First-principles data

According to r2SCAN, a (011) slab of BeGeAsP [No. 24] (top layer half a layer of As, then Ge) has a theoretical energy gap at the surface of 0.59 eV.